First-principles data

| crystal | symmetry | case | functional | remark | maximum first-shell bond length around cadmium [Å] |
|---|---|---|---|---|---|
| hcp Cd | P6₃/mmc, #194 | -2.25% uniaxial strain along [11-20], other dimensions held | DFT (r2SCAN) | doubtful: two programs disagree under PBEsol | 3.351 |